r2SCAN gives NaCo2B2 (I4/mmm) a total magnetic moment per formula unit of 0.00 μB.
RPBE+U predicts that Gd2 Lu1 O6 Sc1 (P21/c) (remark: another spin order may be lower) has a total magnetic moment per formula unit of 14.0 μB.